DFT results

Ga3Al2N3P2 (space group R3m) by GGA-PBEsol -> cell volume (hexagonal axes, 30 atoms) 431.4 Å³
Nb<sub>2</sub>FeAlBa<sub>4</sub>O<sub>12</sub> (space group Amm2) by PET-OMat-S (machine-learned potential) (remark: doubtful) -> unit-cell volume (40 atoms) 546.5 Å³
B2 HgLi by LDA -> unit cell volume (2 atoms) 33.09 Å³, volume per atom 16.54 Å³
In2GeSe (space group I-42d) by HSE -> conventional cell volume (16 atoms) 474.9 Å³
SnGa<sub>2</sub>BaSe<sub>6</sub> (space group P1) by r2SCAN+rVV10 -> unit-cell volume 553.8 Å³, number of formula units Z 2
Al<sub>4</sub>Zr<sub>6</sub>N<sub>3</sub> (space group Cmcm) by r²SCAN -> cell volume (156 atoms) 2446 Å³, volume per atom 15.68 Å³
Hg<sub>2</sub>Ca<sub>2</sub>CS (space group P-6) by PET-OMat-S (machine-learned potential) -> unit cell volume (Z = 3) 383.3 Å³
In<sub>2</sub>Pt<sub>4</sub>HfSc (space group P-6m2) by r²SCAN -> unit-cell volume (8 atoms) 148.7 Å³
Li<sub>2</sub>RbAs (space group Fm-3m) by GGA-PBEsol -> cell volume 338.1 Å³, number of atoms in the cell 16
Hf2C (space group P-3m1) by vdW-DF3-opt2 -> conventional cell volume (Z = 1) 48.48 Å³
V<sub>3</sub>HfC<sub>4</sub> (space group Pm-3m) by GGA-PBEsol -> unit cell volume 77.27 Å³, number of formula units Z 1
AlCaF<sub>5</sub> (space group Pnma) by r²SCAN -> unit cell volume (Z = 4) 366.0 Å³, volume per atom 13.07 Å³
Hf9V4S (space group P63/mmc) by r²SCAN -> cell volume V 531.4 Å³, number of formula units Z 2
Pt<sub>3</sub>Pd<sub>4</sub> (space group Imm2) by PET-OMat-S (machine-learned potential) -> volume of the unit cell (14 atoms) 215.3 Å³
ZnCd<sub>4</sub>S<sub>4</sub>Te (space group I-4m2) by r²SCAN -> volume of the conventional unit cell 517.0 Å³, number of atoms in the cell 20, volume per atom 25.85 Å³
Mg2ScMoO6 (space group P1) by r2SCAN+U -> unit cell volume (10 atoms) 108.8 Å³
V<sub>3</sub>HfO<sub>8</sub> (space group P-4m2) by PW91 -> cell volume V (12 atoms) 141.9 Å³
hcp Al (space group P6<sub>3</sub>/mmc) by PET-OMAD-S (machine-learned potential) -> unit cell volume (2 atoms) 32.57 Å³
hexagonal LaBr<sub>3</sub> by r2SCAN+D4 -> cell volume 250.6 Å³, number of atoms in the cell 8
Al<sub>3</sub>Tl<sub>2</sub>In<sub>2</sub>P<sub>7</sub> (space group R3m) by r²SCAN -> unit cell volume (hexagonal axes, 42 atoms) 1001 Å³
V3CrRu4 (space group Im-3m) by r²SCAN -> unit-cell volume 214.4 Å³, number of formula units Z 2
AlRuMg (space group Pmmm) by HSE -> unit cell volume (3 atoms) 54.51 Å³
MnSrO<sub>3</sub> (space group R-3c) by LAK (remark: not the ground state) -> cell volume V (hexagonal axes) 341.8 Å³, number of formula units Z 6, volume per atom 11.39 Å³
SnPbAs<sub>2</sub> (space group R3m) by LDA -> cell volume (hexagonal axes) 380.4 Å³, number of formula units Z 3, volume per atom 31.70 Å³
CuAg<sub>2</sub>NaF<sub>6</sub> (space group Fm-3m) by r²SCAN -> volume of the conventional unit cell 512.0 Å³, number of atoms in the cell 40, volume per atom 12.80 Å³
MgBa<sub>2</sub>S<sub>3</sub> (space group P-3m1) by mBEEF -> unit cell volume 164.7 Å³, number of formula units Z 1, volume per atom 27.46 Å³
ZrNi<sub>2</sub>Sr<sub>2</sub>S<sub>5</sub> (space group C2/m) by r²SCAN -> volume of the unit cell (20 atoms) 399.6 Å³
AgPAsI (space group Pmm2) by GGA-PBEsol -> volume of the unit cell 91.89 Å³, number of atoms in the cell 4
MoPt2 (space group Immm) by PET-MAD-S 1.6 (machine-learned potential) -> unit cell volume (6 atoms) 90.86 Å³
MnCu<sub>7</sub>Sr<sub>16</sub>O<sub>28</sub> (space group P1) by r2SCAN+U -> volume of the conventional unit cell (52 atoms) 723.3 Å³, volume per atom 13.91 Å³
Sr2ScTaO6 (space group I4/m) by r²SCAN -> volume of the unit cell 261.8 Å³, number of atoms in the cell 20
Al<sub>3</sub>W<sub>6</sub>NbTa<sub>2</sub> (space group Immm) by r²SCAN -> unit cell volume 384.7 Å³, number of atoms in the cell 24